Crystal; Symmetry; Method; Result
Y₂Pd₄AlSi₃; No. 115; r²SCAN; "mean Bader atomic volume of yttrium 15.3 Å³; mean Bader atomic volume of palladium 22.0 Å³; mean Bader atomic volume of aluminum 7.7 Å³; mean Bader atomic volume of silicon 15.6 Å³"
HfZnGa; No. 194; r²SCAN; "mean Bader atomic volume of hafnium 15.4 Å³; mean Bader atomic volume of zinc 15.8 Å³; mean Bader atomic volume of gallium 18.5 Å³"
C16H10FNOS; P-1; r2SCAN+rVV10; "mean Bader atomic volume of carbon 10.7 Å³; mean Bader atomic volume of hydrogen 6.3 Å³; mean Bader atomic volume of oxygen 16.7 Å³; mean Bader atomic volume of nitrogen 22.7 Å³; mean Bader atomic volume of sulfur 23.6 Å³; mean Bader atomic volume of fluorine 15.9 Å³"
Ag₃CuCl₄; No. 121; r2SCAN+rVV10; "mean Bader atomic volume of silver 19.8 Å³; mean Bader atomic volume of copper 14.1 Å³; mean Bader atomic volume of chlorine 23.0 Å³"
Ag₂MgScF₇; No. 44; r²SCAN; "mean Bader atomic volume of silver 20.0 Å³; mean Bader atomic volume of magnesium 4.4 Å³; mean Bader atomic volume of scandium 8.1 Å³; mean Bader atomic volume of fluorine 14.1 Å³"
C₁₆H₁₄F₃N₃O₃; No. 2; r2SCAN+rVV10; "mean Bader atomic volume of carbon 7.8 Å³; mean Bader atomic volume of hydrogen 5.5 Å³; mean Bader atomic volume of oxygen 16.4 Å³; mean Bader atomic volume of nitrogen 11.3 Å³; mean Bader atomic volume of fluorine 14.8 Å³"
MnNi₃Zn₂; No. 123; r²SCAN; "mean Bader atomic volume of manganese 10.8 Å³; mean Bader atomic volume of nickel 12.5 Å³; mean Bader atomic volume of zinc 11.3 Å³"
Y3Ag4Ge2Si2; Immm; r²SCAN; "mean Bader atomic volume of yttrium 16.0 Å³; mean Bader atomic volume of silver 19.6 Å³; mean Bader atomic volume of germanium 25.4 Å³; mean Bader atomic volume of silicon 19.1 Å³"
CaAu₉Bi₂; No. 166; r²SCAN; "mean Bader atomic volume of calcium 14.9 Å³; mean Bader atomic volume of gold 21.0 Å³; mean Bader atomic volume of bismuth 25.1 Å³"
NiAu₂ScO₆; No. 15; r2SCAN+U; "mean Bader atomic volume of nickel 10.3 Å³; mean Bader atomic volume of gold 16.1 Å³; mean Bader atomic volume of scandium 8.6 Å³; mean Bader atomic volume of oxygen 12.2 Å³"
C₂₆H₃₂N₄NiO₄P₂S₄; No. 2; r2SCAN+rVV10; "mean Bader atomic volume of nitrogen 15.0 Å³; mean Bader atomic volume of hydrogen 6.1 Å³; mean Bader atomic volume of nickel 10.1 Å³; mean Bader atomic volume of carbon 10.5 Å³; mean Bader atomic volume of phosphorus 6.7 Å³; mean Bader atomic volume of oxygen 14.6 Å³"
WNi2RhPt; P21/m; r²SCAN; "mean Bader atomic volume of tungsten 13.1 Å³; mean Bader atomic volume of nickel 10.9 Å³; mean Bader atomic volume of rhodium 14.4 Å³; mean Bader atomic volume of platinum 16.4 Å³"